First-principles data

| Compound | Space group | Functional | Result |
|---|---|---|---|
| ScHf2N3 | P-3m1, trigonal | r²SCAN | cell volume 69.06 Å³; number of atoms in the cell 6; volume per atom 11.51 Å³ |
| PdLiIn2 | Fm-3m, cubic | LDA | cell volume 266.0 Å³; number of atoms in the cell 16; volume per atom 16.63 Å³ |
| Ti2Ni | Cmmm | r²SCAN | cell volume 427.8 Å³; number of formula units Z 10; volume per atom 14.26 Å³ |
| BaZn3Sn | I4mm, tetragonal | r²SCAN | cell volume 236.8 Å³; number of atoms in the cell 10 |
| LaBi3 | Pm-3m, cubic | PBE+D3 | cell volume 125.0 Å³; number of formula units Z 1 |
| LiY2AsO6 | P21/c, monoclinic | r²SCAN | cell volume (20 atoms) 214.6 Å³ |
| Al3Ga2PAs4 | Imm2, orthorhombic | N12 | cell volume 436.3 Å³; number of formula units Z 2 |
| Cd3ZnSe4 | R3m, rhombohedral | PET-OMat-S+D3(BJ) (machine-learned potential) | cell volume (hexagonal axes) 651.4 Å³; number of formula units Z 3 |
| PdAlSi | F-43m, cubic | PBEsol | cell volume 192.6 Å³; number of atoms in the cell 12 |
| Ag3AuAs4O12 | C2, monoclinic | PBE | cell volume (Z = 2) 703.0 Å³ |
| LiCu2TaSe2S2 | P2, monoclinic | HSE06 | cell volume 197.0 Å³; number of formula units Z 1 |
| CsIrPb4 | P4/nbm, tetragonal | PBE | cell volume 428.5 Å³; number of atoms in the cell 12; volume per atom 35.71 Å³ |
| Sr2ZrTiO6 | Amm2, orthorhombic | PBEsol | cell volume 262.3 Å³; number of formula units Z 2 |
| Dy3EuPd4Ge4 | Pmmn | PBE+U | cell volume (24 atoms) 485.5 Å³; volume per atom 20.23 Å³ |
| VNb2 | P-3m1, trigonal | PBEsol | cell volume 48.19 Å³; number of atoms in the cell 3 |
| Fe3Cu | Pm-3m, cubic | LDA | cell volume (Z = 1) 41.67 Å³ |